Simulation summary

I4/mmm TiH2(112) on C2/m Ga2O3(100) by r2SCAN+rVV10 with HSE06 band edges (remark: this method failed a lab check: a barrier's change between two metals on one substrate) -> φBn -0.14 eV, φBp 4.31 eV
Im-3m W(110) on F-43m HoAuSn(110) by r2SCAN+rVV10 with HSE06 band edges (remark: this method failed a lab check: a barrier's change between two metals on one substrate; 4f levels left out) -> φBn 0.0865 eV, φBp -0.0463 eV
a-BaSiO₃/SiGe interface by r2SCAN with hybrid band edges (remark: a learned potential made the glass; this method failed its lab check) -> conduction band offset of BaSiO₃ with respect to SiGe 2.45 eV, valence band offset of SiGe with respect to BaSiO₃ 3.574 eV
TiW(110) [bcc (110)] on top of La₂O₂Te(103) by r2SCAN+rVV10 with HSE06 band edges (remark: this method failed a lab check: a barrier's change between two metals on one substrate) -> φBn 0.80 eV, φBp 1.82 eV
Ti₃Al(101̄0) on top of KCl(100) by r2SCAN+rVV10 with HSE06 band edges (remark: this method failed a lab check: a barrier's change between two metals on one substrate) -> φBn 0.587 eV, φBp 6.01 eV
Ag(111)/GeO₂(101) (rutile structure) by r2SCAN+rVV10 with HSE06 band edges -> φBn 0.43 eV
P4/mmm MnGa(001) on Pnma Sb2Se3(100) by r2SCAN+rVV10 with HSE06 band edges (remark: this method failed a lab check: a barrier's change between two metals on one substrate) -> φBn 0.60 eV, φBp 0.74 eV
P63/mmc Cd(10-11) on F-43m CdSe(110) by r2SCAN+rVV10 with HSE06 band edges (remark: this method failed a lab check: a barrier's change between two metals on one substrate) -> φBn 0.06 eV, φBp 1.33 eV
TiB₂/c-BN(001) Schottky contact by r2SCAN with HSE06 band edges (remark: this method failed its lab check) -> φBn 2.52 eV, φBp 3.26 eV
Au(111) on top of SiO₂(101) [P4₁2₁2] by r2SCAN+rVV10 with HSE06 band edges (remark: this method failed a lab check: a barrier's change between two metals on one substrate) -> φBn 3.77 eV, φBp 3.79 eV; vs expt.: Au on SiO2 (amorphous): Schottky barrier for electrons 3.94 eV (film, 298 K, photoemission)
Ta₄AlC₃(0001) on top of GdGaO₃(110) by r2SCAN+rVV10 with HSE06 band edges (remark: this method failed a lab check: a barrier's change between two metals on one substrate; 4f levels left out) -> φBn 2.04 eV, φBp 3.78 eV
Pm-3m MgAg(110) on F-43m GaP(110) by r2SCAN+rVV10 with HSE06 band edges (remark: this method failed a lab check: a barrier's change between two metals on one substrate) -> φBn 1.20 eV, φBp 1.01 eV
Re(0001) on top of Ca₄Bi₂O(001) by r2SCAN+rVV10 with HSE06 band edges (remark: this method failed a lab check: a barrier's change between two metals on one substrate) -> φBn 0.250 eV, φBp 0.673 eV
Ir(111)/Nb₂O₅(110) (B-type pentoxide type) by r2SCAN+rVV10 with HSE06 band edges -> φBn 1.50 eV
Th(110) on top of LaCuOSe(100) by r2SCAN+rVV10 with HSE06 band edges (remark: this method failed a lab check: a barrier's change between two metals on one substrate) -> φBn 1.05 eV, φBp 1.58 eV
WSi₂N₄ monolayer on an Al(100) electrode by r2SCAN+rVV10 with HSE06 band edges (remark: this method failed a lab check: a barrier's change between two contacts, against spectra) -> φBn 1.25 eV, φBp 1.45 eV